First-principles data

CdBeO2 in Pmc21 by N12 (remark: without LO-TO splitting) -> highest zone-center phonon 826 cm⁻¹
Ge8S3Se4Te in Pm, neutral sulfur vacancy (V_S) (site 3 of 3), supercell size: 32 atoms, reference: pure elements by DFT (LDA) (remark: doubtful: it includes the strain energy of another functional's geometry) -> formation energy 2.48 eV
ZnIrNb in P-62m by DFT (r2SCAN) -> electrons per atom (filled shells, Nb 4d) 4.5, band centre from the Fermi level (filled shells, Nb 4d) -2.47 eV, electrons per atom (filled shells, Ir 5d) 8.1, band centre from the Fermi level (filled shells, Ir 5d) -3.06 eV, electrons per atom (filled shells, Zn 3d) 9.9, band centre from the Fermi level (filled shells, Zn 3d) -7.24 eV
Hf3Te2 in I4/mmm by r2SCAN, for the best-conducting or the mean polarisation (remark: above a zero of ε1 at 0.90 eV that is too damped to count) -> energy of the lowest plasmon for the best-conducting or the mean polarisation 18.27 eV
SnAsO5H in P-1 by DFT (r2SCAN) -> electron mass (at 20° from [111]) 0.41 m_e, electron mass (at 22° from [1−10]) 0.43 m_e, electron mass (at 5° from [11−1]) 0.45 m_e
ZnCdHg2S4 in I-42m, sulfur vacancy (V_S) by hybrid DFT (HSE06) (remark: further charges may be stable) -> transition level above valence band (+2/0) 1.03 eV, transition level below conduction band (+2/0) 0.34 eV
AcKSiS4 in P21/m by hybrid DFT (HSE06) -> calculated least direct gap 3.86 eV, calculated band gap with spin-orbit coupling 3.84 eV, calculated least direct gap with spin-orbit coupling 3.86 eV
Ag2BaSe2 in I41/amd by Hartree-Fock -> lowest optical phonon at the zone centre (negative if imaginary) 25.87 cm⁻¹
Ir2MnGe in Fm-3m, in the unit cell of ZnIr2Ge by hybrid DFT (HSE06) -> calculated band gap 0.00 eV
Fe5CoGe6 in P2/m by DFT (r2SCAN) -> field gradient Vzz (Co) -2.77 ×10²¹ V/m², field gradient's asymmetry (Co) 0.09, quadrupole coupling size (Co) 28.2 MHz, highest NQR line (Co) 6.03 MHz
10H-ZnS by DFT (r2SCAN) -> electron mass (in the ab plane) 0.21 m_e, electron mass (along c) 0.20 m_e; vs expt.: ZnS (wurtzite, P63mc): electron mass 0.28 m_e (in the basal plane), electron mass 0.28 m_e (along c)
Ag4BaF12 in Im-3m by DFT (r2SCAN) -> reflectance (450 nm) 56 %, reflectance (550 nm) 82 %, reflectance (633 nm) 81 %, reflectance (650 nm) 81 %
B1 RbH by r2SCAN+rVV10 -> nearest neighbours (Rb–H) 2.97 Å
Cs3Pu(PO4)2 in C2/m by r2SCAN+U -> volume 18.5 Å³ per atom
Sn2O3 in R-3, self-trapped hole (STH) by r2SCAN+rVV10 (remark: no self-trapped carrier was found) -> trapping energy 0.00 eV
La3BaSe4 in P63/mmc by r2SCAN+rVV10 -> resistivity times mean free path along worst axis 35.9 ×10⁻¹⁶ Ω m²